lithium hexafluoroantimonate (LiSbF$_{6}$) (R$\bar{3}$), (11$\bar{2}$6)-oriented surface by r²SCAN+rVV10 → surface energy 0.35 J/m²
Ni$_{2}$Co$_{5}$ (C2/m), (421)-oriented surface by r²SCAN → surface energy 2.63 J/m²